DFT results

* cesium rubidium sodium oxide Cs<sub>5</sub>Rb<sub>6</sub>NaO<sub>12</sub> [Pmm2]: DFT-PBEsol volume of the unit cell (24 atoms) 549.9 Å³, volume per atom 22.91 Å³